First-principles data

Task: estimate the DFT-PBEsol result for La2O2Te (space group I4/mmm) (+1.5% uniaxial strain along [110]).
Answer: lowest zone-centre optic mode frequency (negative when imaginary) 69.77 cm^-1, lattice thermal conductivity at 300 K, averaged over x, y and z 7.625 W m-1 K-1, phonon thermal conductivity perpendicular to the c-axis at 300 K 9.465 W m-1 K-1, c-axis component of the lattice thermal conductivity tensor at 300 K 3.946 W m-1 K-1 and average lattice thermal conductivity of the isotopically pure crystal at 300 K 7.824 W m-1 K-1

Q: What does DFT-PBEsol give for GaIn2P2As (space group No. 119) (+3% (001) biaxial strain)?
A: The lowest zone-centre optic mode frequency (negative when imaginary) is 57.61 cm^-1, the lattice thermal conductivity at 300 K, averaged over x, y and z is 18.47 W m-1 K-1, the phonon thermal conductivity perpendicular to the c-axis at 300 K is 21.09 W m-1 K-1 and the average lattice thermal conductivity of the isotopically pure crystal at 300 K is 18.61 W m-1 K-1.

Task: estimate the DFT-r2SCAN result for Fr2RbH3 (francium rubidium hydride) (space group No. 139) (-3% (100) biaxial strain, out-of-plane dimension fixed).
Answer: lowest zone-centre optic mode frequency (negative when imaginary) 21.61 cm^-1, ⟨ε∞⟩ 3.139 and zero-frequency electronic refractive index (directional average) 1.772

Task: estimate the DFT-PBEsol result for stannite CdCu2GeTe4.
Answer: lowest zone-centre optic mode frequency (negative when imaginary) 41.38 cm^-1, lattice thermal conductivity at 300 K, averaged over x, y and z 5.695 W m-1 K-1, phonon thermal conductivity perpendicular to the c-axis at 300 K 6.042 W m-1 K-1, c-axis component of the lattice thermal conductivity tensor at 300 K 5.003 W m-1 K-1 and average lattice thermal conductivity of the isotopically pure crystal at 300 K 5.798 W m-1 K-1

Task: estimate the MACE-MPA-0 (machine-learned potential) result for Ag2PbBr4 (silver lead bromide) (space group No. 12) (+1.5% (010) biaxial strain, out-of-plane dimension fixed).
Answer: lowest zone-centre optic mode frequency (negative when imaginary) 19.47 cm^-1

Task: estimate the DFT-PBEsol result for Cd2STe (space group No. 122).
Answer: lowest zone-centre optic mode frequency (negative when imaginary) 40.38 cm^-1

Q: What does rVV10 give for tetradymite-type Bi2Te2Se (space group R-3m) (-3% uniaxial strain along [1-100])?
A: The lowest zone-centre optic mode frequency (negative when imaginary) is 36.38 cm^-1.

Task: estimate the DFT-r2SCAN result for Sc2InN3 (scandium indium nitride) (space group No. 139) (under 20 GPa).
Answer: lowest zone-centre optic mode frequency (negative when imaginary) 148.0 cm^-1, lattice thermal conductivity at 300 K, averaged over x, y and z 35.40 W m-1 K-1, phonon thermal conductivity perpendicular to the c-axis at 300 K 40.74 W m-1 K-1 and average lattice thermal conductivity of the isotopically pure crystal at 300 K 35.46 W m-1 K-1

Q: What does DFT (LDA) give for Ca2SrSSe2 (space group No. 71) (-2.4% (001) biaxial strain)?
A: The lowest zone-centre optic mode frequency (negative when imaginary) is 111.1 cm^-1.

Q: What does DFT-r2SCAN give for ScCu2GaO4 (scandium copper gallium oxide) (space group No. 164) (+0.75% (0001) biaxial strain)?
A: The lowest zone-centre optic mode frequency (negative when imaginary) is 58.38 cm^-1, the lattice thermal conductivity at 300 K, averaged over x, y and z is 16.01 W m-1 K-1, the phonon thermal conductivity perpendicular to the c-axis at 300 K is 12.61 W m-1 K-1, the c-axis component of the lattice thermal conductivity tensor at 300 K is 22.80 W m-1 K-1 and the average lattice thermal conductivity of the isotopically pure crystal at 300 K is 16.27 W m-1 K-1.

Q: What does DFT-HSE06 give for intermetallic TiTaNbIr (space group No. 216) (-0.5% (001) biaxial strain)?
A: The lowest zone-centre optic mode frequency (negative when imaginary) is 154.0 cm^-1.

Q: What does DFT-PBEsol give for NaSr2CsCl6 (sodium strontium cesium chloride) (space group No. 146) (at the lattice parameters of NaSr2TlCl6)?
A: The lowest zone-centre optic mode frequency (negative when imaginary) is 39.78 cm^-1, the ⟨ε∞⟩ is 2.679, the zero-frequency electronic refractive index (directional average) is 1.637 and the birefringence n∥ − n⊥ relative to the optic axis is -0.008.

Task: estimate the DFT-r2SCAN result for Ga3Al4P7 (gallium aluminum phosphide) (space group No. 160).
Answer: lowest zone-centre optic mode frequency (negative when imaginary) 49.59 cm^-1, lattice thermal conductivity at 300 K, averaged over x, y and z 45.27 W m-1 K-1, phonon thermal conductivity perpendicular to the c-axis at 300 K 54.10 W m-1 K-1, c-axis component of the lattice thermal conductivity tensor at 300 K 27.60 W m-1 K-1 and average lattice thermal conductivity of the isotopically pure crystal at 300 K 46.33 W m-1 K-1

Task: estimate the DFT-PBEsol result for TiCu2Si (titanium copper silicide) (space group No. 216).
Answer: lowest zone-centre optic mode frequency (negative when imaginary) 171.1 cm^-1, dimensionless electron–phonon coupling λel-ph 0.676 and mean free path le of conduction electrons at 300 K 3.517 nm

Task: estimate the MACE-MPA-0 (machine-learned potential) result for W3NbCN3 (space group No. 38).
Answer: lowest zone-centre optic mode frequency (negative when imaginary) 104.8 cm^-1

Task: estimate the rVV10 result for C8H8Fe2N8O4S2 (space group No. 2) (under 0.5 GPa) (remark: doubtful: the cell isn't fully relaxed).
Answer: lowest zone-centre optic mode frequency (negative when imaginary) 30.07 cm^-1

Task: estimate the DFT (LDA) result for Rb2NaP (rubidium sodium phosphide) (space group No. 194) (+1.5% (0001) biaxial strain, out-of-plane dimension fixed).
Answer: lowest zone-centre optic mode frequency (negative when imaginary) 53.01 cm^-1

Task: estimate the DFT-HSE06 result for intermetallic In4LaY (space group No. 216).
Answer: lowest zone-centre optic mode frequency (negative when imaginary) 36.74 cm^-1

Task: estimate the DFT-r2SCAN result for RbCdYF6 (rubidium cadmium yttrium fluoride) (space group No. 149).
Answer: lowest zone-centre optic mode frequency (negative when imaginary) 62.93 cm^-1, ⟨ε∞⟩ 1.971, zero-frequency electronic refractive index (directional average) 1.404 and birefringence n∥ − n⊥ relative to the optic axis -0.059

Q: What does DFT-r2SCAN give for intermetallic TiAg (space group No. 51)?
A: The lowest zone-centre optic mode frequency (negative when imaginary) is 88.65 cm^-1.

Task: estimate the DFT-HSE06 result for NbTiC2 (niobium titanium carbide) (space group No. 59).
Answer: lowest zone-centre optic mode frequency (negative when imaginary) 169.1 cm^-1

Task: estimate the DFT-r2SCAN result for intermetallic Mn2CoSn3 (space group No. 65).
Answer: lowest zone-centre optic mode frequency (negative when imaginary) 82.18 cm^-1

Task: estimate the DFT-PBEsol result for NiAs-type titanium monosulphide (uniaxially strained by -1.2% along [1-100]).
Answer: lowest zone-centre optic mode frequency (negative when imaginary) 254.8 cm^-1

Q: What does SevenNet-l3i5 (machine-learned potential) give for NdRhIn2 (space group Cmcm)?
A: The lowest zone-centre optic mode frequency (negative when imaginary) is 57.17 cm^-1.